Computed values

Ir3Si (I4/mcm) by r2SCAN => magnetic moment 0.00 μB/formula unit